DFT results

GeSSe (P3m1, no. 156) by LDA → unit cell volume 60.36 Å³, number of atoms in the cell 3
zirconium tetrabromide (ZrBr₄) (P2/c, no. 13) by MACE-MPA-0+D3(BJ) (machine-learned potential) → unit cell volume 320.5 Å³, number of formula units Z 2
Ca2LaYS4 (P2/m) by r2SCAN → unit cell volume 184.9 Å³, number of atoms in the cell 8
InLiO (P4̄2m, no. 111) by PBEsol → unit cell volume (Z = 4) 196.4 Å³, volume per atom 16.37 Å³
Ag₃GaO₃ (R32, no. 155) by r2SCAN → unit cell volume (hexagonal axes) 316.2 Å³, number of atoms in the cell 21
Cs₂CdGe₃Se₈ (P2₁2₁2₁, no. 19) by PBE → unit cell volume 1979 Å³, number of formula units Z 4
HfFe6Ge6 (P6/mmm) by PET-OMat-S (machine-learned potential) → unit cell volume (Z = 1) 178.4 Å³
Al₂S₂Se (P3̄m1, no. 164) by rev-vdW-DF2 → unit cell volume (Z = 1) 111.8 Å³
NaCu3F6 (Cmmm) by r2SCAN+U → unit cell volume (20 atoms) 246.4 Å³, volume per atom 12.32 Å³
NaAlMo2O8 (P-3m1) by r2SCAN → unit cell volume 166.7 Å³, number of formula units Z 1
Y3Sb2Te (P-3m1) by TM → unit cell volume (Z = 1) 173.5 Å³
BaMnAlIn2 (P4/mmm) by PBEsol → unit cell volume (Z = 1) 120.8 Å³, volume per atom 24.16 Å³